Calculated properties

## HfZrTiTe6 in No. 8
r²SCAN+D3(BJ) results
unit cell volume: 531.8 Å³
number of atoms in the cell: 18